Computed values

When B2 PdLi is calculated with DFT (PBE), the volume of the conventional unit cell is 26.91 Å³ and the number of formula units Z is 1. We ran PET-OMat-S (machine-learned potential) on Ga2S2Se [I41md] and found that its volume of the conventional unit cell (20 atoms) is 518.8 Å³. When Ru$_{2}$HfN$_{3}$ [P$\bar{3}$m1, trigonal] is calculated with SevenNet-0 (machine-learned potential) (remark: doubtful: it relaxed to a cell whose proportions differ from the given one's by over 8%), the volume of the conventional unit cell is 67.49 Å³ and the number of atoms in the cell is 6. We ran PET-MAD-S 1.6 (machine-learned potential) on Al$_{5}$Ga$_{3}$As$_{8}$ [P3m1, trigonal] and found that its volume of the conventional unit cell is 366.5 Å³, its number of formula units Z is 1 and its volume per atom is 22.91 Å³.